* tetragonal U₃Si: r2SCAN avg. Bader vol. (U) 19.6 Å3, avg. Bader vol. (Si) 17.6 Å3